First-principles data

Task: estimate the r²SCAN result for EuIrGe2 (Cmcm).
Answer: 5d-projected local density of states at the Fermi level per eV per europium atom 0.47, 4f-projected local density of states at the Fermi level per eV per europium atom 1.07, 5d-projected local density of states at the Fermi level per eV per iridium atom 0.49, 4s-projected local density of states at the Fermi level per eV per germanium atom 0.042 and 4p-projected local density of states at the Fermi level per eV per germanium atom 0.34

Q: What does r²SCAN give for V6SnAs (Pm-3)?
A: The formation energy from the elements is -0.3 eV/atom.

Q: What does r²SCAN+rVV10 give for rock salt-structured VN(110) with a K(110) overlayer?
A: The interface separation energy is 1.23 J m⁻², the W_adh (upper limit 2 × metal surface energy) is 0.26 J m⁻², the contact angle is 0 deg and the interfacial separation is 2.25 Å.

Q: What does r²SCAN+D3(BJ)-ATM+SOC give for MoPt2Si2Ge (Pmc21) (remark: doubtful: it includes the strain energy of another functional's geometry)?
A: The formation energy from the elements is -0.6 eV/atom.